Calculated properties

Within DFT-PBEsol, trigonal NaRhSe₂ (space group P3̄m1) is found to have a unit-cell volume (4 atoms) of 80.68 Å³.
Within DFT-PBEsol, rhombohedral La₂Rh₃Ge (space group R3̄m) is found to have a volume of the unit cell (hexagonal axes) of 330.8 Å³ and a number of atoms in the cell of 18.
Within DFT-r2SCAN, trigonal Cs₂CeBr₆ (space group P3̄m1) is found to have a cell volume V of 345.0 Å³ and a number of formula units Z of 1.
tetragonal Ni₄CuZnSi₂ (space group P4/mmm) was studied in DFT-r2SCAN, where its volume of the conventional unit cell equals 87.36 Å³ and its number of formula units Z equals 1.
Within rVV10, monoclinic BiSbSeTe₂ (space group C2/m) is found to have a unit-cell volume of 663.6 Å³ and a number of atoms in the cell of 20.
Within r2SCAN+rVV10, orthorhombic ordered Rb₁.₅Li₀.₅Se (space group Ibam) is found to have a unit cell volume of 803.3 Å³ and a number of atoms in the cell of 24.
Within DFT-PBE, tetragonal MnRu₃ (space group P4/mmm) is found to have a unit cell volume (Z = 1) of 53.76 Å³.
Within DFT-PBEsol, rock-salt zirconium(III) nitride is found to have a unit cell volume of 93.84 Å³ and a number of atoms in the cell of 8.